When NaLaRu2O6 (Imm2) is calculated with optB88-vdW (remark: another spin order may be lower), the total spin moment is 3.27 μB/formula unit. We ran PBE+U on MgVF5 (C2/c) (remark: other calculations of this phase find no net moment) and found that its total spin moment is 2.00 μB/formula unit. We ran r2SCAN+rVV10 on CuInZr2S6 (P2_1/m) and found that its total spin moment is 0.00 μB/formula unit. We ran r2SCAN+U on Fe17O18 (P-1) and found that its total spin moment is 0.00 μB/formula unit. We ran r2SCAN+rVV10 on V3Mn6Zn2Cd (Cmmm) (remark: doubtful; another spin order may be lower) and found that its total spin moment is 13.69 μB/formula unit. We ran r2SCAN+rVV10 on TlBi3O4Cl2 (Amm2) and found that its total spin moment is 0.00 μB/formula unit. When YMgB8 (Pmc2_1) is calculated with r2SCAN meta-GGA, the total spin moment is 0.00 μB/formula unit. When Cr2S (Fm-3m) is calculated with r2SCAN meta-GGA, the total spin moment is 0.00 μB/formula unit. We ran r2SCAN+rVV10 on BaMnF4 (Cmc2_1) and found that its total spin moment is 0.00 μB/formula unit. When rutile MgF2 (P42/mnm) is calculated with r2SCAN meta-GGA, the total spin moment is 0.00 μB/formula unit. When GaAl4N5 (P2_1) is calculated with r2SCAN+rVV10, the total spin moment is 0.00 μB/formula unit. When HoCoGe2 (Cmcm) is calculated with N12 (remark: other calculations of this phase find no net moment), the total spin moment is 3.51 μB/formula unit. When PrNiIn (P-62m) is calculated with r2SCAN meta-GGA (remark: 4f moments left out), the total spin moment is 0.00 μB/formula unit. When rutile MnF2 (P4_2/mnm) is calculated with SCAN (remark: not the ground state), the total spin moment is 5.00 μB/formula unit. When FeCoGe2 (C2/m) is calculated with r2SCAN meta-GGA, the total spin moment is 0.00 μB/formula unit. We ran r2SCAN meta-GGA on Mn2Ni5Ge (P4/mmm) and found that its total spin moment is 10.53 μB/formula unit.